Calculated properties

Task: estimate the r2SCAN result for BaNiCuSi (No. 164).
Answer: permittivity at 633 nm (ε1) -4.7 and permittivity at 633 nm (ε2) 12

Task: estimate the r2SCAN result for Cu3Zn3Ga (No. 65).
Answer: permittivity at 633 nm (ε1) -12 and permittivity at 633 nm (ε2) 7.3

Q: What does r2SCAN give for Mg4CuIn3 (No. 123)?
A: The permittivity at 633 nm (ε1) is -33 and the permittivity at 633 nm (ε2) is 18.

Q: What does r2SCAN give for Sc4Rh2Zn (No. 166)?
A: The permittivity at 633 nm (ε1) is -2.7 and the permittivity at 633 nm (ε2) is 13.

Task: estimate the r2SCAN result for In3Sn (No. 71).
Answer: permittivity at 633 nm (ε1) -38 and permittivity at 633 nm (ε2) 18

Task: estimate the r2SCAN result for Ca2TaPt3Si4 (P-4m2).
Answer: permittivity at 633 nm (ε1) -0.80 and permittivity at 633 nm (ε2) 19

Task: estimate the r2SCAN result for Co3GaAl2 (No. 123).
Answer: permittivity at 633 nm (ε2) 21

Task: estimate the r2SCAN+rVV10 result for YSc5Sb6 (No. 12).
Answer: permittivity at 633 nm (ε1) 7.9 and permittivity at 633 nm (ε2) 15

Task: estimate the r2SCAN result for CaIrSi2 (No. 63).
Answer: permittivity at 633 nm (ε1) 0.60 and permittivity at 633 nm (ε2) 13

Task: estimate the r2SCAN result for ZrRu4Al3 (No. 123).
Answer: permittivity at 633 nm (ε1) 2.9 and permittivity at 633 nm (ε2) 7.6

Task: estimate the r2SCAN result for Mg8PdSi2 (No. 12).
Answer: permittivity at 633 nm (ε1) -0.68 and permittivity at 633 nm (ε2) 29

Task: estimate the r2SCAN+rVV10 result for SrCaRhZn (R3m).
Answer: permittivity at 633 nm (ε1) -3.3 and permittivity at 633 nm (ε2) 10